First-principles data

Q: What does a learned potential give for PdCu2H2 (P-3m1) (pair: Cu Pd)?
A: The cost of the cheapest exchange of two atoms by a learned potential, in cells that it relaxed and DFT didn't is -0.45 eV and the height of the lowest other order in the smallest cells, or in any if it lies clearly below the crystal, by a learned potential, in cells that it relaxed and DFT didn't is -40 meV per atom.

Q: What does a learned potential give for TaSeS (P6_3/mmc, #194) (pair: S Se)?
A: The cost of the cheapest exchange of two atoms by a learned potential, in cells that it relaxed and DFT didn't is -0.06 eV and the height of the lowest other order in the smallest cells, or in any if it lies clearly below the crystal, by a learned potential, in cells that it relaxed and DFT didn't is -3 meV per atom.